| compound | space group | functional | electronic heat capacity coefficient γ [mJ/(mol K²)] |
|---|---|---|---|
| WMoIrCo | Pmmm | PBEsol+DMFT | 5.936 |